Simulation summary

When orthorhombic Br1 Mg2 Rb1 Se2 (Imm2, orthorhombic) is calculated with r²SCANh, the unit cell volume (Z = 2) is 366.4 Å³ and the volume per atom is 30.53 Å³.
We ran SevenNet-l3i5 (machine-learned potential) on tetragonal Ge1 Mo1 Y1 (P4/nmm, tetragonal) and found that its unit cell volume (6 atoms) is 122.0 Å³.